Calculated properties

gamma-P3N5
functional: DFT (r2SCAN)
conventional cell volume (Z = 2): 148.9 Å³

Hf2Nb2CN2 (Imm2)
functional: BEEF-vdW
conventional cell volume (14 atoms): 181.4 Å³
volume per atom: 12.96 Å³

cobalt manganese fluoride CoMnF6 (C2)
functional: PBE+U
conventional cell volume: 428.2 Å³
number of formula units Z: 4

indium aluminum antimonide In2AlSb3 (P3m1)
functional: PBE+D3
conventional cell volume (12 atoms): 406.3 Å³

MgZnSnAl2 intermetallic (I4mm)
functional: r²SCAN+SOC
conventional cell volume: 204.5 Å³
number of formula units Z: 2

TiZnGa intermetallic (P-6m2)
functional: r²SCAN+SOC
conventional cell volume (3 atoms): 45.17 Å³
volume per atom: 15.06 Å³

bismuth scandium indium oxide BiScIn2O6 (R3)
functional: DFT (r2SCAN)
conventional cell volume (hexagonal axes): 399.6 Å³
number of atoms in the cell: 30

indium gallium phosphide InGaP2 (Amm2)
functional: GFN1-xTB (tight binding)
conventional cell volume: 768.5 Å³
number of atoms in the cell: 32